| Crystal | Space group | Case | Functional | Remark | Result |
|---|---|---|---|---|---|
| Sr<sub>2</sub>ZnS<sub>3</sub> | Pnma | - | DFT-r2SCAN | - | 3d orbital population per Zn atom (occupied states) 10; centre of gravity of the occupied Zn 3d states with respect to the top of the valence band -6.09 eV; 3p orbital population per S atom (occupied states) 5.4; centre of gravity of the occupied S 3p states with respect to the top of the valence band -1.63 eV |
| Sr<sub>3</sub>PaV<sub>2</sub>O<sub>9</sub> | P1 | - | r2SCAN+U | - | net spin magnetisation including spin-orbit coupling 3.00 μB per formula unit |
| LaMnAlGe<sub>2</sub> | I-4m2 | - | DFT-r2SCAN | - | maximum ρλ over the transport axes 179 ×10⁻¹⁶ Ω m² |
| LaMn<sub>2</sub>B<sub>2</sub> | I4/mmm | - | DFT-r2SCAN | metallic, and in good metals electrons carry most of the heat | B/G 1.90; longitudinal sound velocity 5.65 km/s; transverse wave speed c<sub>T</sub> 3.14 km/s; average speed of sound 3.50 km/s; Debye temperature (Θ<sub>D</sub>) 427 K; minimum lattice contribution to the thermal conductivity 1.1 W/(m K) |
| a-AgGeSbTe (atomic ratio Ag:Ge:Sb:Te = 13:19:38:30) | - | - | r2SCAN+rVV10 | a learned potential made the glass; this method failed its lab check; its conductivities tend to be low | Allen-Feldman thermal conductivity at room temperature 0.169 W/(m K); thermal diffusivity at room temperature 0.124 mm²/s |
| Mg<sub>2</sub>Ti<sub>5</sub>C<sub>3</sub> | R-3m | - | DFT-r2SCAN | - | maximum ρλ over the transport axes 73.1 ×10⁻¹⁶ Ω m² |
| cadmium selenite (CdSeO<sub>3</sub>) | Pnma | - | DFT-r2SCAN | - | c-axis electron effective mass 0.69 m_0; m<sub>e</sub>* along b 0.93 m_0; a-axis electron effective mass 1.1 m_0 |
| KNaLaNbO<sub>5</sub> | P4/nmm | substitutional Mg on the Na site (Mg<sub>Na</sub>), growth conditions most conducive to defect formation | r2SCAN with HSE06 band edges | further charges may be stable | formation energy with the Fermi level at midgap -0.86 eV |
| Gd<sub>3</sub>Ag<sub>3</sub>SiGe<sub>2</sub> | P-6 | - | DFT-HSE06 | - | calculated bandgap energy 0.00 eV |
| Pb5Se5Te | C2/m | - | MS-PBEl | doubtful: it includes the strain energy of another functional's geometry | ΔE<sub>f</sub> -0.30 eV atom⁻¹ |
| K3VO(CO3)(O2)2 | Cm | - | DFT-r2SCAN | - | centre wavenumber of the strongest Raman band 497 cm^-1; area fraction of the most intense Raman line in per cent 15; Raman scattering efficiency S of the strongest mode 50 ×10⁻⁹ per cm per sr; Raman efficiency (total) 350 ×10⁻⁹ per cm per sr; ⟨ε<sub>∞</sub>⟩ 2.55 |
| Y<sub>5</sub>GaS<sub>4</sub> | I4/m | - | DFT-r2SCAN | - | shear modulus G 55.9 GPa; elastic modulus 138 GPa; Poisson's ratio 0.23; D<sub>calc</sub> 4.82 g/cm^3; bulk modulus 85.6 GPa; universal elastic anisotropy index 0.83 |